According to DFT (r2SCAN), La2Pt4CuSb3 (P-4m2, #115) has an average Bader charge of La of 1.66 e, an average Bader charge of Pt of -1.10 e, an average Bader charge of Cu of 0.13 e and an average Bader charge of Sb of 0.31 e.
According to r2SCAN+rVV10, Hg3HfO2F6 (R-3m, #166) has an average Bader charge of Hg of 1.18 e, an average Bader charge of Hf of 2.88 e, an average Bader charge of O of -0.93 e and an average Bader charge of F of -0.76 e.
At the r2SCAN+U level, Sr2YBiCu2O7 (Ima2, #46) shows an average Bader charge of Sr of 1.61 e, an average Bader charge of Y of 2.23 e, an average Bader charge of Bi of 1.73 e, an average Bader charge of Cu of 1.10 e and an average Bader charge of O of -1.34 e.
At the DFT (r2SCAN) level, Hf6ZnAl (P4/mmm, #123) shows an average Bader charge of Hf of 0.35 e, an average Bader charge of Zn of -1.15 e and an average Bader charge of Al of -0.97 e.
According to DFT (r2SCAN), V3B4 (Immm, #71) has an average Bader charge of V of 1.16 e and an average Bader charge of B of -0.87 e.
At the DFT (r2SCAN) level, Ba2YbAmO6 (C2/m, #12) shows an average Bader charge of Ba of 1.58 e, an average Bader charge of Yb of 2.13 e, an average Bader charge of Am of 2.40 e and an average Bader charge of O of -1.28 e.
At the r2SCAN+rVV10 level, Cs3US4 (Cmmm) shows an average Bader charge of Cs of 0.79 e, an average Bader charge of U of 2.18 e and an average Bader charge of S of -1.14 e.
According to r2SCAN+U, Fe3(BO3)F3 (P6_3/m, #176) has an average Bader charge of Fe of 1.55 e, an average Bader charge of B of 2.41 e, an average Bader charge of O of -1.55 e and an average Bader charge of F of -0.80 e.
According to DFT (r2SCAN), Zr4CoRu3 (P4/mmm) has an average Bader charge of Zr of 1.50 e, an average Bader charge of Co of -1.24 e and an average Bader charge of Ru of -1.58 e.
At the DFT (r2SCAN) level, Sr2NiCuAl4 (Amm2, #38) shows an average Bader charge of Sr of 1.31 e, an average Bader charge of Ni of -2.83 e, an average Bader charge of Cu of -2.32 e and an average Bader charge of Al of 0.64 e.
At the r2SCAN+U level, CoMnSc2O6 (P2_1/c, #14) shows an average Bader charge of Co of 1.41 e, an average Bader charge of Mn of 1.99 e, an average Bader charge of Sc of 2.11 e and an average Bader charge of O of -1.27 e.
According to DFT (r2SCAN), Zn2PN3 (Cmc21) has an average Bader charge of Zn of 1.17 e, an average Bader charge of P of 3.53 e and an average Bader charge of N of -1.96 e.
According to DFT (r2SCAN), ZrTaMn2Ir2Al2 (P-4m2, #115) has an average Bader charge of Zr of 1.49 e, an average Bader charge of Ta of 1.15 e, an average Bader charge of Mn of 0.08 e, an average Bader charge of Ir of -2.89 e and an average Bader charge of Al of 1.49 e.
According to DFT (r2SCAN), BaCa2Mg (P4mm, #99) has an average Bader charge of Ba of 0.78 e, an average Bader charge of Ca of 0.44 e and an average Bader charge of Mg of -1.66 e.
At the DFT (r2SCAN) level, Hf4MoAu3 (P4/mmm, #123) shows an average Bader charge of Hf of 1.47 e, an average Bader charge of Mo of -1.14 e and an average Bader charge of Au of -1.58 e.
According to DFT (r2SCAN), HfTiNi4Al2 (P4/mmm, #123) has an average Bader charge of Hf of 1.54 e, an average Bader charge of Ti of 1.41 e, an average Bader charge of Ni of -1.44 e and an average Bader charge of Al of 1.40 e.
According to r2SCAN+rVV10, C14H15IO4S (P-1, #2) has an average Bader charge of C of 0.17 e, an average Bader charge of H of 0.07 e, an average Bader charge of O of -1.22 e, an average Bader charge of S of 1.38 e and an average Bader charge of I of 0.11 e.
According to DFT (r2SCAN), UFe6Ga6 (Immm, #71) has an average Bader charge of U of 1.35 e, an average Bader charge of Fe of -0.06 e and an average Bader charge of Ga of -0.16 e.
At the DFT (r2SCAN) level, Sc4GeC2S (P-6m2, #187) shows an average Bader charge of Sc of 1.73 e, an average Bader charge of Ge of -1.16 e, an average Bader charge of C of -2.18 e and an average Bader charge of S of -1.38 e.
At the DFT (r2SCAN) level, Y2NiPtGa4 (Amm2, #38) shows an average Bader charge of Y of 1.67 e, an average Bader charge of Ni of -0.83 e, an average Bader charge of Pt of -1.70 e and an average Bader charge of Ga of -0.20 e.
At the DFT (r2SCAN) level, Ag2SnSb (C2/m) shows an average Bader charge of Ag of -0.09 e, an average Bader charge of Sn of 0.29 e and an average Bader charge of Sb of -0.10 e.
At the DFT (r2SCAN) level, BiPd2Se3 (P-3m1, #164) shows an average Bader charge of Bi of 0.81 e, an average Bader charge of Pd of 0.10 e and an average Bader charge of Se of -0.33 e.
At the DFT (r2SCAN) level, Ba2Mg7H18 (P-1, #2) shows an average Bader charge of Ba of 1.49 e, an average Bader charge of Mg of 1.67 e and an average Bader charge of H of -0.81 e.
According to DFT (r2SCAN), KLiP2O6 (P2_1/c, #14) has an average Bader charge of K of 0.91 e, an average Bader charge of Li of 0.91 e, an average Bader charge of P of 3.85 e and an average Bader charge of O of -1.59 e.